{"compound": "Ba4RhAu", "space_group": "No. 15", "method": "r2SCAN+rVV10", "magnetic polarization J [T]": 0.017, "Fermi-level spin polarization [%]": -3}
{"compound": "Ni12CuGe3", "space_group": "No. 123", "method": "DFT (r2SCAN)", "magnetic polarization J [T]": 0.22, "Fermi-level spin polarization [%]": -68}
{"compound": "Ca3Hg", "space_group": "No. 62", "method": "DFT (r2SCAN)", "magnetic polarization J [T]": 0.004, "Fermi-level spin polarization [%]": 52}
{"compound": "Fe2CoGa", "space_group": "No. 216", "method": "DFT (r2SCAN)", "magnetic polarization J [T]": 1.59, "Fermi-level spin polarization [%]": -51, "measured": "Fe2CoGa (L2_1, Fm-3m): saturation moment per atom 1.27 μB"}
{"compound": "La2CuRhO6", "space_group": "R-3", "method": "DFT (r2SCAN)", "magnetic polarization J [T]": 0.19}
{"compound": "Lu6Co30P19", "space_group": "P-6", "method": "DFT (r2SCAN)", "magnetic polarization J [T]": 0.16, "Fermi-level spin polarization [%]": 25}
{"compound": "Ce4NS3Cl3", "space_group": "No. 36", "method": "DFT (r2SCAN)", "magnetic polarization J [T]": 0.088}
{"compound": "LiGdCu2F8", "space_group": "No. 97", "method": "r2SCAN+U", "magnetic polarization J [T]": 0.41}